Calculated properties

r2SCAN+rVV10 predicts that a fcc Au(110)/cubic MgAl2O4(110) stack (remark: this method failed a lab check: work of separation) has a work per unit area to separate the interface into two free surfaces of 0.813 J m⁻².
r2SCAN+rVV10 predicts that a tetragonal Nb3B2(100)/bcc Ta(110) stack has a work per unit area to separate the interface into two free surfaces of 5.03 J m⁻², a shortest nearest-neighbour distance across the interface of 2.28 angstrom and a work function difference (Nb3B2 minus Ta) of -0.43 eV.
r2SCAN+rVV10 gives a hexagonal BN(0001)/hexagonal K3As(0001) stack a work per unit area to separate the interface into two free surfaces of 0.199 J m⁻², a shortest nearest-neighbour distance across the interface of 3.16 angstrom and an interface dipole potential of -0.165 eV.
r2SCAN+rVV10 gives a cubic LaNi2(100)/orthorhombic Co2Si(100) stack a work per unit area to separate the interface into two free surfaces of 3.73 J m⁻², a shortest nearest-neighbour distance across the interface of 2.28 angstrom and a work function difference (LaNi2 minus Co2Si) of -1.34 eV.
r2SCAN+rVV10 predicts that R-3m Bi2Te2Se(0001) on Cmcm La3TaO7(110) has a work per unit area to separate the interface into two free surfaces of 0.33 J m⁻², a shortest nearest-neighbour distance across the interface of 2.31 angstrom and an interface dipole potential of 0.81 eV.
r2SCAN+rVV10 predicts that F-43m CuCl(110) on P-4m2 Ga2AsP(100) [zincblende (110)], fit 3 has a reversible work per unit area to separate the interface into two free surfaces of 0.82 J m⁻², a smallest atom-to-atom distance between the two slabs of 2.17 angstrom and an interface dipole energy of 0.24 eV.
r2SCAN+rVV10 gives Fm-3m LaS(100) on Fm-3m NdS(100) a work per unit area to separate the interface into two free surfaces of 1.63 J m⁻², a shortest nearest-neighbour distance across the interface of 2.90 angstrom and a work function difference (LaS minus NdS) of -0.357 eV.
r2SCAN+rVV10 predicts that RuAl(110) on B-ended MoB2(0001) (rhombohedral MoB2 structure) has a reversible work per unit area to separate the interface into two free surfaces of 4.16 J m⁻², a work of adhesion (capped at twice the metal surface energy) of 4.16 J m⁻², a contact angle θ of 57 degrees and a vertical distance across the interface of 1.81 angstrom.
r2SCAN+rVV10 predicts that a monoclinic BaBiO3(111)/tetragonal AgAlSe2(101) stack has a work per unit area to separate the interface into two free surfaces of 1.48 J m⁻², a shortest nearest-neighbour distance across the interface of 1.71 angstrom and an interface dipole potential of -1.47 eV.
r2SCAN+rVV10 gives an orthorhombic Ag2BaSnSe4(010)/rhombohedral Ge4As2Te7(0001) stack a work per unit area to separate the interface into two free surfaces of 0.26 J m⁻², a shortest nearest-neighbour distance across the interface of 3.39 angstrom and an interface dipole potential of 0.11 eV.
r2SCAN+rVV10 gives a cubic LaTe(100)/tetragonal TiAl3(101) stack a work per unit area to separate the interface into two free surfaces of 1.42 J m⁻², a shortest nearest-neighbour distance across the interface of 2.92 angstrom and a work function difference (LaTe minus TiAl3) of -1.66 eV.
r2SCAN+rVV10 gives a hexagonal InGaO3(0001)/cuprite Cu2O(111) stack a work per unit area to separate the interface into two free surfaces of 1.25 J m⁻², a shortest nearest-neighbour distance across the interface of 1.84 angstrom and an interface dipole potential of -0.40 eV.
r2SCAN+rVV10 predicts that Pm-3m YMg(110) on Cmcm BaPdS2(110) (remark: this method failed a lab check: work of separation) has a work per unit area to separate the interface into two free surfaces of 2.69 J m⁻².
r2SCAN+rVV10 gives a tetragonal Sn(100)/cubic Yb(111) stack a work per unit area to separate the interface into two free surfaces of 1.96 J m⁻² and a shortest nearest-neighbour distance across the interface of 3.04 angstrom.
r2SCAN+rVV10 predicts that a tetragonal Sn(100)/antifluorite Li2O(111) stack (remark: this method failed a lab check: work of separation) has a work per unit area to separate the interface into two free surfaces of 0.48 J m⁻².
r2SCAN+rVV10 predicts that R-3c GaF3(10-14) on R-3 BaSnF6(01-12) has a work per unit area to separate the interface into two free surfaces of 1.13 J m⁻², a shortest nearest-neighbour distance across the interface of 1.89 angstrom and an interface dipole potential of 2.13 eV.
r2SCAN+rVV10 predicts that the Ir(111)/bixbyite-structured Sc2O3(110) interface (remark: this method failed a lab check: a work of adhesion's change between two substrates) has a reversible work per unit area to separate the interface into two free surfaces of 1.54 J m⁻², a work of adhesion (capped at twice the metal surface energy) of 1.54 J m⁻² and a contact angle θ of 118 degrees.
r2SCAN+rVV10 predicts that a fcc Ag(100)/cubic RbH(100) stack, fit 2 (remark: this method failed a lab check: work of separation) has a work per unit area to separate the interface into two free surfaces of 0.520 J m⁻².
r2SCAN+rVV10 gives a hexagonal NbN(10-10)/rock-salt KH(100) stack, fit 2 (remark: this method failed a lab check: work of separation) a work per unit area to separate the interface into two free surfaces of 0.368 J m⁻².
r2SCAN+rVV10 gives a PuBr3-type DyCl3(021)/hexagonal WSe2(0001) stack a work per unit area to separate the interface into two free surfaces of 0.138 J m⁻², a shortest nearest-neighbour distance across the interface of 3.31 angstrom and an interface dipole potential of -0.0307 eV.
r2SCAN+rVV10 predicts that a monoclinic ZrS3(001)/cubic Ge(111) stack has a work per unit area to separate the interface into two free surfaces of 0.836 J m⁻², a shortest nearest-neighbour distance across the interface of 2.30 angstrom and an interface dipole potential of 0.940 eV.
r2SCAN+rVV10 gives an orthorhombic HfGeTe4(010)/tetragonal InGaSb2(100) [zincblende (110)] stack a work per unit area to separate the interface into two free surfaces of 0.19 J m⁻², a shortest nearest-neighbour distance across the interface of 2.80 angstrom and an interface dipole potential of 0.46 eV.
r2SCAN+rVV10 gives a fluorite ThO2(110)/tetragonal CuGaSe2(101) stack, fit 2 a work per unit area to separate the interface into two free surfaces of 0.725 J m⁻², a shortest nearest-neighbour distance across the interface of 1.82 angstrom and an interface dipole potential of -1.73 eV.
r2SCAN+rVV10 gives a tetragonal FePt(001)/orthorhombic As2O5(100) stack (remark: this method failed a lab check: work of separation) a work per unit area to separate the interface into two free surfaces of 3.78 J m⁻².